First-principles data

compound, symmetry, method, result
ScZr2Ag3Al3, Amm2, HSE, conventional cell volume 337.9 Å³; number of formula units Z 2
TiV2O6, C2/m, r2SCAN+U, conventional cell volume 238.9 Å³; number of formula units Z 2
LuCuO2, P6_3/mmc, r²SCAN, conventional cell volume (Z = 2) 115.8 Å³; volume per atom 14.47 Å³
Zr3Cd2, I4/mmm, GGA-PBEsol, conventional cell volume (10 atoms) 210.4 Å³
LaPt2SnP, P4/nmm, PET-OMat-S (machine-learned potential), conventional cell volume 206.6 Å³; number of atoms in the cell 10
PbBeS2, R-3m, SevenNet-l3i5 (machine-learned potential), conventional cell volume (hexagonal axes) 222.9 Å³; number of formula units Z 3
Tl3AsSeS2, Cm, r²SCAN, conventional cell volume 400.0 Å³; number of formula units Z 2
Li2AgCu2, I4/mmm, GGA-PBEsol, conventional cell volume (Z = 2) 130.2 Å³